First-principles data

Within r²SCAN, monoclinic Cu$_{3}$Ag$_{3}$Al$_{2}$ (P2$_{1}$/m, monoclinic) (2 + 2 superlattice) is found to have an avg. distance from Cu to its 12 NNs of 2.684 Å and an avg. distance from Ag to its 12 NNs of 2.790 Å.